First-principles data

| formula | space group | system | theory | remark | result |
|---|---|---|---|---|---|
| Au2 Mg3 Zn2 | Cmmm | - | DFT (r2SCAN) | metallic, and in good metals electrons carry most of the heat | bulk over shear modulus 2.44; longitudinal sound speed 3.90 km/s; transverse sound speed 2.01 km/s; mean sound speed 2.25 km/s; Debye temperature 259 K; minimum lattice thermal conductivity 0.66 W/(m K) |
| N1 Sc1 Sn1 Ti1 | P-3m1 | - | DFT (r2SCAN) | - | bulk modulus 132 GPa |
| Ba1 Cu2 | P6/mmm | - | optB88-vdW | - | volume 24.7 Å³ per atom |
| F1 K5 O13 Si4 Y2 | P21/m | F_O, 2e site (0.72, 0.25, 0.49) | r2SCAN with HSE06 band edges | - | transition level above valence band (+1/-1) 4.72 eV; transition level below conduction band (+1/-1) 1.46 eV |